r2SCAN gives Ba2Pd4Sb3P in P-4m2 an energy above hull of 50 meV/atom, a cohesive energy of 3.97 eV/atom, a states at Fermi level of 0.54 per eV per atom, an unenhanced Sommerfeld coefficient of 12.7 mJ/(mol K²), a density of 7.78 g/cm³ and a formation energy with spin-orbit coupling of -0.822 eV/atom.

r2SCAN gives Ca2AlTaO6 in P21/c a vibrational entropy (50 K) of 7 J/(mol K), a vibrational entropy (100 K) of 36 J/(mol K), a vibrational entropy (200 K) of 110 J/(mol K), a vibrational entropy (298 K) of 178 J/(mol K), a vibrational entropy (600 K) of 326 J/(mol K) and a vibrational entropy (1000 K) of 447 J/(mol K).

r2SCAN predicts that CaAu4ZnAl2 in R-3m has an energy above hull of 93 meV/atom, a cohesive energy of 3.53 eV/atom, a states at Fermi level of 0.30 per eV per atom, an unenhanced Sommerfeld coefficient of 5.68 mJ/(mol K²), a density of 10.51 g/cm³ and a formation energy with spin-orbit coupling of -0.488 eV/atom.

r2SCAN predicts that Pd2InTe in P21/c has an energy above hull of 9 meV/atom, a cohesive energy of 3.70 eV/atom, a states at Fermi level of 0.28 per eV per atom, an unenhanced Sommerfeld coefficient of 2.68 mJ/(mol K²), a density of 9.01 g/cm³ and a formation energy with spin-orbit coupling of -0.478 eV/atom.

r2SCAN predicts that Co7Ir intermetallic in Fm-3m has a vibrational entropy (50 K) of 11.2 J/(mol K), a vibrational entropy (100 K) of 60.0 J/(mol K), a vibrational entropy (200 K) of 159.2 J/(mol K), a vibrational entropy (298 K) of 230.4 J/(mol K), a vibrational entropy (600 K) of 364.0 J/(mol K) and a vibrational entropy (1000 K) of 464.8 J/(mol K).

r2SCAN gives HgPtO2 (mercury platinum oxide) in R-3m an energy above hull of 124 meV/atom, a cohesive energy of 3.37 eV/atom, a states at Fermi level of 0.35 per eV per atom, an unenhanced Sommerfeld coefficient of 3.28 mJ/(mol K²), a density of 10.82 g/cm³ and a formation energy with spin-orbit coupling of -0.420 eV/atom.

PBEsol+DMFT gives La3RhAg2In3 in P-62m an electronic heat capacity coefficient γ of 24.309 mJ/(mol K²).

r2SCAN predicts that LiPd6Si4 (lithium palladium silicide) in P-6m2 has an energy above hull of 0.0 meV/atom, a cohesive energy of 4.71 eV/atom, a states at Fermi level of 0.22 per eV per atom, an unenhanced Sommerfeld coefficient of 5.7 mJ/(mol K²) and a density of 7.73 g/cm³.

r2SCAN gives U3Cu3Sb4 in I-43d an energy above hull of 0.0 meV/atom, a cohesive energy of 4.31 eV/atom, a states at Fermi level of 0.05 per eV per atom, an unenhanced Sommerfeld coefficient of 1.1 mJ/(mol K²), a density of 10.13 g/cm³ and a formation energy with spin-orbit coupling of -0.463 eV/atom.

PBEsol+DMFT at 600 K with a fixed double counting predicts that Y4Fe3CoB4 (yttrium iron cobalt boride) in P-42m (double counting: fixed, bands: pbesol, kelvin: 600) has a magnetic ions' share of the states at the poorer edge of the gap by DMFT, taken as 0 if there is no gap or a wide band sets it of 0.00 % and an electronic heat capacity coefficient by DMFT of 35 mJ/(mol K²).

r2SCAN gives DyPdGa in Pnma an energy above hull of 0.0 meV/atom, a states at Fermi level of 0.54 per eV per atom, an unenhanced Sommerfeld coefficient of 3.81 mJ/(mol K²) and a density of 9.67 g/cm³.

PBEsol+DMFT predicts that Pt3PdNi4 intermetallic in P4mm has an electronic heat capacity coefficient γ of 62.280 mJ/(mol K²).